With r²SCAN, we obtain for Sn2AgPtLa [P4/nmm] (remark: metallic, and in good metals electrons carry most of the heat) a bulk over shear modulus of 2.91, a longitudinal sound speed of 3.80 km/s, a transverse sound speed of 1.85 km/s, a mean sound speed of 2.07 km/s, a Debye temperature of 215 K and a minimum lattice thermal conductivity of 0.51 W/(m K).

Calculations on TiWAs2 [P-6m2] with PBEsol yield an energy of formation of -0.5 eV/atom.

With r²SCAN, we obtain for Pt14RhSb [Cmmm] an absorption of a small sphere in water (400 to 700 nm) of 13 μm²/μm³ and an absorption of a small sphere in water (700 to 1350 nm) of 2.2 μm²/μm³.

With r²SCAN, we obtain for In4AuRhSr2 [Amm2] a width of hyperbolic range of 0.00 eV and a mean interband ε2 from 800 to 2500 nm of 31.

With PBEsol, we obtain for Ge4RuCo4Ni [P4/mmm] (remark: doubtful) a net moment of 0.2 μB/atom.

Calculations on Zn3Au3Zr2 [R3m] with r²SCAN yield a mean Bader basin volume (Zr) of 13.6 Å³, a mean Bader basin volume (Au) of 22.7 Å³ and a mean Bader basin volume (Zn) of 14.6 Å³.

With r2SCAN+U and HSE06, we obtain for VTaAlO6 [P42nm] (remark: has imaginary modes) an electronic permittivity of 5.12, a refractive index of 2.26, a birefringence of 0.076, a reflectance below the gap of 0.150, an electronic polarisability of 12.6 Å³ per formula unit and a highest polar longitudinal frequency of 861 cm-1.

Calculations on C4H7Al3FN2O12P3 [P-1] with HSE06 yield a calculated least direct gap of 6.14 eV and a calculated band gap with spin-orbit coupling of 6.14 eV.